First-principles data

## Mg4IrPdIn2 (space group P-6m2, No. 187)
MACE-MPA-0 (machine-learned potential) results
conventional cell volume (8 atoms): 160.6 Å³

## ordered Sn0.5Ge0.5Se (space group Pm, No. 6)
GGA-PBEsol results
conventional cell volume: 99.13 Å³
number of atoms in the cell: 4

## ZrTaC2 (space group R-3m, No. 166)
GGA-PBE results
conventional cell volume (hexagonal axes): 144.5 Å³
number of formula units Z: 3

## Ta2NbRh9 (space group P4/mmm)
r²SCAN results
conventional cell volume: 173.2 Å³
number of formula units Z: 1

## CaNb2Ir2 (space group I4/mmm)
rSCAN results
conventional cell volume (Z = 2): 206.1 Å³

## Ba2CdO3 (space group Immm, No. 71)
r²SCAN results
conventional cell volume: 226.1 Å³
number of formula units Z: 2
volume per atom: 18.84 Å³

## MoTeSe (space group R3m, No. 160)
PET-MAD-S 1.6+D3(BJ) (machine-learned potential) results
conventional cell volume (hexagonal axes, Z = 3): 204.6 Å³

## TaHf2N3 (space group P-6m2, No. 187)
GGA-PBEsol results
conventional cell volume: 67.82 Å³
number of formula units Z: 1
volume per atom: 11.30 Å³

## Ba5La2Cr2O11 (space group I4/mmm, No. 139)
r²SCAN+U results
conventional cell volume: 656.4 Å³
number of formula units Z: 2

## B20 cobalt monosilicide (space group P213, No. 198)
PET-MAD-S 1.6 (machine-learned potential) results
conventional cell volume (8 atoms): 83.92 Å³

## Ti3Hf3C4Si2 (space group P3m1, No. 156)
SevenNet-l3i5 (machine-learned potential) results
conventional cell volume: 161.4 Å³
number of formula units Z: 1
volume per atom: 13.45 Å³

## Au5Cu4 (space group I4/mmm)
r²SCAN results
conventional cell volume: 269.3 Å³
number of atoms in the cell: 18
volume per atom: 14.96 Å³